First-principles data

At the DFT-LDA level, α′-Ga2S3 [Cc] shows a volume of the conventional unit cell (20 atoms) of 409.9 Å³ and a volume per atom of 20.50 Å³. At the HSE06 hybrid DFT level, Be2CaSe3 [Cc] shows a volume of the conventional unit cell (24 atoms) of 495.4 Å³ and a volume per atom of 20.64 Å³.